Calculations on Pa₂O₂Se₂S in R3̄m with r2SCAN+rVV10 yield a volume of the conventional unit cell (hexagonal axes) of 415.2 Å³, a number of atoms in the cell of 21 and a volume per atom of 19.77 Å³. Calculations on CsKPd in Pnma with PBE yield a volume of the conventional unit cell of 496.8 Å³ and a number of atoms in the cell of 12. Calculations on Ni₂PdGe in P4/mmm with r²SCAN yield a unit cell volume of 49.32 Å³ and a number of formula units Z of 1. With PET-OMat-S (machine-learned potential), we obtain for Zn₃As₂ in Pn3̄m a cell volume V (Z = 2) of 212.3 Å³ and a volume per atom of 21.23 Å³. Calculations on zircon GdVO₄ with vdW-DF2 yield a unit cell volume of 352.1 Å³, a number of atoms in the cell of 24 and a volume per atom of 14.67 Å³. With PBE, we obtain for Heusler Ru₂FeSn (remark: doubtful) a unit cell volume of 241.4 Å³, a number of formula units Z of 4 and a volume per atom of 15.09 Å³. With LDA, we obtain for ZrNb4 in R-3m a unit cell volume (hexagonal axes, Z = 3) of 270.8 Å³ and a volume per atom of 18.05 Å³. Calculations on Ir₄P₄Te₃S in R3 with r2SCAN+D3(BJ)-ATM yield a unit cell volume (hexagonal axes) of 636.1 Å³ and a number of formula units Z of 3. Calculations on Ta₅Ru₆Rh in Immm with r²SCAN yield a conventional cell volume of 370.3 Å³ and a number of atoms in the cell of 24. With r²SCAN, we obtain for V2Ga3 in P4/m a unit cell volume of 140.3 Å³ and a number of formula units Z of 2. With r²SCAN, we obtain for ScAuGe in P6₃mc a cell volume V (Z = 2) of 111.9 Å³. Calculations on Cr₃PO₇ in R3m with PBE+U yield a cell volume V (hexagonal axes, 33 atoms) of 398.3 Å³ and a volume per atom of 12.07 Å³. With r2SCAN+rVV10, we obtain for AgPbAsTe₃ in P2₁/m a volume of the unit cell of 344.3 Å³ and a number of atoms in the cell of 12. Calculations on La₂Fe₁₄B in P4₂/mnm with r²SCAN yield a conventional cell volume (68 atoms) of 956.8 Å³ and a volume per atom of 14.07 Å³. Calculations on NbRu in P4/mmm with PBEsol yield a unit cell volume (2 atoms) of 30.90 Å³. Calculations on Hf₃CN₂ in P2₁/m with PBEsol yield a unit-cell volume (Z = 2) of 139.6 Å³. With PET-OMat-S (machine-learned potential), we obtain for IrNi₂Cu in Pmmm a volume of the unit cell of 48.35 Å³ and a number of formula units Z of 1. Calculations on Ba₂SrCaCl₈ in I4/mmm with r²SCAN yield a unit-cell volume (24 atoms) of 715.9 Å³. With PET-OMAD-S (machine-learned potential), we obtain for cubic BN a unit-cell volume (8 atoms) of 46.85 Å³. Calculations on W₂ReOs₄BeB₂ in Cmc2₁ with r²SCAN yield a cell volume (40 atoms) of 487.2 Å³ and a volume per atom of 12.18 Å³. Calculations on GaScB2N4 in I-4m2 with HSE06 yield a cell volume of 166.2 Å³, a number of atoms in the cell of 16 and a volume per atom of 10.39 Å³. With HSEsol, we obtain for Cs₂MgAs₂ in Cmcm a conventional cell volume of 713.8 Å³, a number of formula units Z of 4 and a volume per atom of 35.69 Å³. With MACE-MPA-0 (machine-learned potential), we obtain for Nb₇Ru in Im3̄m a volume of the unit cell of 279.7 Å³, a number of atoms in the cell of 16 and a volume per atom of 17.48 Å³. With PBEsol, we obtain for rutile-type ZnF₂ (remark: doubtful) a unit cell volume (Z = 2) of 69.96 Å³.